Computed values

r2SCAN+rVV10 predicts that AgZnGaTe3 (Cm, #8) (remark: without LO-TO splitting) has a maximum zone-center phonon frequency (no LO-TO splitting) of 222 1/cm.
PET-MAD-S 1.6 (machine-learned potential) gives Li2TiF6 (P42/mnm) (+2.4% biaxial strain in the (100) plane) a strain energy per atom of 3.773 meV atom⁻¹ and a direction-averaged in-plane stress σ_ip (positive for tension) of 2.273 GPa.